MoSiP₃O₁₁ in R-3c / r2SCAN+U / calculated band gap 4.83 eV
YMn₆Si₆ in P6/mmm / r2SCAN / calculated band gap 0.00 eV
Ag2SiSTe2 in Cmc21 / HSE06 / calculated band gap 1.38 eV
Rb₂CeSnSe₄ in P2/m / HSE06 / calculated band gap 0.80 eV